CuPd3O4 (space group Cmmm), temperature: 300
functional: Boltzmann equation in the hybrid HSE06
remark: without scattering by spins
mean lattice thermal conductivity in HSE06 at 300 K: 85.2 W/(m K)
lattice thermal conductivity in its worst direction at 300 K by the Boltzmann equation in HSE06: 76.65 W/(m K)
ratio of the best direction's lattice thermal conductivity to the worst's at 300 K by the Boltzmann equation in HSE06: 1.29